CuYSn (P63mc) by r²SCAN → volume of the conventional unit cell 129.0 Å³, number of atoms in the cell 6